Simulation summary

Compound, Symmetry, System, Theory, d_max from Lu to its first coordination shell [angstrom], Mean transverse strain ε_trans [%]
LiLu2RuO6, "P21/c, monoclinic", uniaxial [010] strain of -2.4%, HSE06 hybrid DFT, 2.912, 1.182